Computed values

When monoclinic GeNb2O6 [C2/c] is calculated with DFT-r2SCAN (remark: has imaginary modes; without LO-TO splitting), the highest-frequency Γ mode without LO–TO splitting is 908 cm-1.
When trigonal Pt5Se6Te4 [P3m1] is calculated with r2SCAN+D3(BJ) (remark: without LO-TO splitting), the highest-frequency Γ mode without LO–TO splitting is 208 cm-1.
We ran PET-OMat-S (machine-learned potential) on tetragonal EuAg3Ga [I4mm] (remark: doubtful: it relaxed to a cell whose proportions differ from the given one's by over 8%; without LO-TO splitting) and found that its highest-frequency Γ mode without LO–TO splitting is 192 cm-1.
We ran r2SCAN+U on monoclinic MnSO4·H2O [C2/c] (remark: without LO-TO splitting) and found that its highest-frequency Γ mode without LO–TO splitting is 3355 cm-1.